First-principles data

| Formula | Symmetry | Case | Functional | Remark | Result |
|---|---|---|---|---|---|
| orthorhombic calcium copper fluoride (Ca2CuF6) | Cmce | - | r²SCAN and HSE06 | - | highest polar LO phonon frequency 568 1/cm |
| NiSnOS | P-1 | - | r2SCAN | - | largest local spin moment inside an integration sphere 1.29 μ_B |
| tetragonal SbSc4Te3 | I4/mmm | - | r²SCAN+rVV10 | - | Sc 3d partial density of states at the Fermi level per eV per Sc atom 1.01; Sb 5s partial density of states at the Fermi level per eV per Sb atom 0.004; Sb 5p partial density of states at the Fermi level per eV per Sb atom 0.069; Te 5s partial density of states at the Fermi level per eV per Te atom 0.006; Te 5p partial density of states at the Fermi level per eV per Te atom 0.058 |
| monoclinic calcium silver palladium fluoride (CaAgPdF6) | C2/c | - | r2SCAN | - | stiffness matrix element C46 -1.6 GPa |
| orthorhombic intermetallic Ti4Ir3Pd | Pmma | - | r2SCAN | - | N(EF) 0.83 per eV per atom |
| hexagonal Ac3Cl3O6U | P63/m | - | r2SCAN | - | 6d orbital population per Ac atom (occupied states) 1.0; mean energy of the filled actinium 6d states measured from the valence band edge -2.83 eV; 5f orbital population per Ac atom (occupied states) 0.4; mean energy of the filled actinium 5f states measured from the valence band edge -2.17 eV; 6d orbital population per U atom (occupied states) 1.6; mean energy of the filled uranium 6d states measured from the valence band edge -3.41 eV |
| tetragonal strontium nickel silver nitride (Sr2NiAgN) | P4/mmm | - | r2SCAN | - | reflectance (λ = 450 nm) 45 %; reflectance (λ = 550 nm) 44 %; reflectance (λ = 633 nm) 46 %; reflectance (λ = 650 nm) 47 % |
| MgHg5S3Se3 | P3m1 | - | HSE06 | - | calculated direct gap Eg,dir 0.407 eV; harmonic mean of the directional hole effective masses 0.138 m0 |
| Ba3Mo2O9 | R-3c | neutral O vacancy, site 18e at 0.85 0 0.25, O-rich | r2SCAN | - | E_f 3.92 eV |
| NaZn13-type BaCu13 | - | - | r2SCAN | - | resistivity temperature coefficient α at room temperature 0.36 % per K; resistivity ρ at T = 77 K 1.2 μΩ·cm; current-weighted average electron MFP ⟨ℓ⟩ at room temperature 19 nm; Drude lifetime τD at room temperature 25 fs; κe (Wiedemann–Franz, 300 K) 100 W/m-K; unscreened plasma energy ħω_pl 5.3 eV |
| EuGe2O5 | C2/c | - | r2SCAN | - | N(EF) 0.42 per eV per atom |
| TiV11Ga3Si | Cm | - | PBEsol | - | bulk modulus 179 GPa |
| trigonal P2Pb3Se6 | P-3 | under uniaxial strain of +2% in the [1-100] direction | SCAN0 | - | calculated direct gap Eg,dir 2.636 eV |
| orthorhombic barium calcium zirconium oxide (BaCaZr2O6) | Cmmm | - | r2SCAN | - | stiffness matrix element C44 93.9 GPa; stiffness matrix element C55 78.0 GPa; stiffness matrix element C66 81.1 GPa |
| rhombohedral barium indium phosphide (BaIn2P2) | R-3m | - | PBEsol | without LO-TO splitting | highest Γ-point phonon frequency 261 1/cm |
| monoclinic Al2As3Ga4P3 | Pm | - | r2SCAN | - | harmonic mean of the directional hole effective masses 0.213 m0 |
| hexagonal intermetallic ScHf2Ti3 | P-62m | - | r2SCAN | - | bare Drude plasma energy 3.01 eV; minimum unscreened ħω_p over polarizations 2.63 eV; position of the lowest plasmon resonance 9.30 eV; absorptance averaged over the solar spectrum in the opaque limit 41 %; visible transmittance T_vis at a film thickness of 10 nm 17 %; width of the hyperbolic frequency range 0.00 eV |
| monoclinic I3NbO | C2 | at T = 600 K | r²SCAN+rVV10 | - | lattice contribution to the thermal conductivity 1.5 W/m-K; κ_lat without phonon-isotope scattering 1.5 W/m-K; lattice thermal conductivity at a grain size of 100 nm 1.4 W/m-K; phonon thermal diffusivity 1.1 mm²/s; isochoric volumetric heat capacity 1.29 MJ/(m³ K); heat-capacity-weighted relative anharmonic linewidth (% of phonon frequency) 4.3 |
| monoclinic HoO14P5 | C2/c | - | r2SCAN | - | first-neighbor distance r(P–O) 1.46 Å; first-neighbor distance r(Ho–O) 2.26 Å |
| hexagonal zirconium sulfide (ZrS2) | P63mc | substitutional O impurity at the S site (OS), 2a position (0, 0, 0.12), optimal growth conditions for forming this defect | r²SCAN+rVV10 with HSE06 band edges | - | formation energy in the 0 charge state with the Fermi level at the valence band maximum 0.70 eV |
| triclinic NaP2S6Y | P-1 | - | r2SCAN | - | ΔEf -1.09 eV per atom |
| Pd7Se4 (010) (P21212)/SrSiO3 (100) (C2/c) interface, coincidence cell 2 | - | - | r²SCAN+rVV10 | - | shortest interatomic distance across the interface 2.16 Å; interfacial dipole shift 1.81 eV |
| monoclinic GeLi2PbS2Se2 | C2 | - | r2SCAN | - | E_above_hull 13 meV atom⁻¹; cohesive energy Ec 3.50 eV per atom; mass per unit volume 4.70 g/cm³; E_form (SOC) -0.870 eV per atom |
| tetragonal tantalum ruthenium rhodium germanide (TaRuRhGe) | I-4m2 | - | r2SCAN | - | average Bader volume of Ta 12.6 Å^3; average Bader volume of Ru 16.2 Å^3; average Bader volume of Rh 16.0 Å^3; average Bader volume of Ge 14.0 Å^3 |
| orthorhombic scandium indium telluride (ScInTe3) | Cmc21 | - | r2SCAN | - | mass per unit volume 5.24 g/cm³; formation energy with respect to competing phases 16 meV atom⁻¹; cohesive energy Ec 3.58 eV per atom |
| SiTeS | P21/c | at 300 K | r²SCAN+rVV10 | - | lattice thermal conductivity (κl) along [100] 1.0 W/m-K; κL,b 1.7 W/m-K; c-axis lattice thermal conductivity 3.2 W/m-K |
| cubic IMoS | F-43m | at T = 300 K | r2SCAN | - | third-order force as a percentage of the second-order force for classical thermal displacements 12; four-phonon scattering as a percentage of all scattering of heat-carrying phonons 3; percentage of lattice thermal conductivity from wave-like tunnelling 2 |
| Ga7P4Sb3 | Cm | neutral Sb-on-P antisite (site 3 of 4), 42-atom cell, from the pure elements | r2SCAN | - | E_f 0.47 eV |
| body-centered cubic Ag3O4P | - | (100) surface plane, terminated by half a plane of Ag over 2 O, from the bulk band edges | r2SCAN | - | CBM depth below vacuum 5.31 eV |
| monoclinic C14H14MnN2O5S2 | C2/c | - | r²SCAN + spin-orbit coupling | - | spin magnetization μ₀M 0.15 T |
| rhombohedral Ca6NP3 | R-3 | at T = 600 K | r²SCAN+rVV10 | - | lattice thermal conductivity (κl) along [100] 2.1 W/m-K; κL,b 2.1 W/m-K; c-axis lattice thermal conductivity 1.9 W/m-K |
| TaxCr1−xSi2 (x = 0.222) | P6222 | random-alloy phase | r2SCAN | - | ΔEf -0.23 eV per atom |